Simulation summary

Q: What does PBE give for ZrSiO4 [F-43m]?
A: The conventional cell volume (Z = 4) is 569.7 Å³.

Q: What does r2SCAN+rVV10 give for Y2ICl5 [Amm2]?
A: The cell volume is 535.0 Å³, the number of formula units Z is 2 and the volume per atom is 33.44 Å³.